First-principles data

CuInS2 (copper indium sulfide) [R3m, no. 160] by r2SCAN meta-GGA → 3d-projected local density of states at the Fermi level per eV per copper atom 0.15, 5s-projected local density of states at the Fermi level per eV per indium atom 0.025, 5p-projected local density of states at the Fermi level per eV per indium atom 0.009, 3p-projected local density of states at the Fermi level per eV per sulfur atom 0.076
CaTi2Rh2 [I4/mmm, no. 139] by r2SCAN meta-GGA → 3d-projected local density of states at the Fermi level per eV per calcium atom 0.35, 3d-projected local density of states at the Fermi level per eV per titanium atom 1.39, 4d-projected local density of states at the Fermi level per eV per rhodium atom 0.23
NiAs-type manganese antimonide by r2SCAN meta-GGA → 3d-projected local density of states at the Fermi level per eV per manganese atom 0.41, 5s-projected local density of states at the Fermi level per eV per antimony atom 0.025, 5p-projected local density of states at the Fermi level per eV per antimony atom 0.30
Sc2FePt9 [P4/mmm] by r2SCAN meta-GGA → 3d-projected local density of states at the Fermi level per eV per scandium atom 0.16, 3d-projected local density of states at the Fermi level per eV per iron atom 0.24, 5d-projected local density of states at the Fermi level per eV per platinum atom 0.67
Ag4Mo2O9 [P-1, no. 2] by r2SCAN meta-GGA → 4d-projected local density of states at the Fermi level per eV per silver atom 0.53, 4d-projected local density of states at the Fermi level per eV per molybdenum atom 0.044, 2p-projected local density of states at the Fermi level per eV per oxygen atom 0.24
Ba2SrCaPt [P4/mmm, no. 123] by r2SCAN meta-GGA → 5d-projected local density of states at the Fermi level per eV per barium atom 0.69, 4d-projected local density of states at the Fermi level per eV per strontium atom 0.47, 3d-projected local density of states at the Fermi level per eV per calcium atom 0.57, 5d-projected local density of states at the Fermi level per eV per platinum atom 0.049
ZrAu3Al2 [P63/mmc] by r2SCAN meta-GGA → 4d-projected local density of states at the Fermi level per eV per zirconium atom 1.29, 5d-projected local density of states at the Fermi level per eV per gold atom 0.11, 3p-projected local density of states at the Fermi level per eV per aluminum atom 0.32
Ti3Nb3Sn2 [Pmm2, no. 25] by r2SCAN meta-GGA → 3d-projected local density of states at the Fermi level per eV per titanium atom 1.34, 4d-projected local density of states at the Fermi level per eV per niobium atom 1.19, 5s-projected local density of states at the Fermi level per eV per tin atom 0.022, 5p-projected local density of states at the Fermi level per eV per tin atom 0.24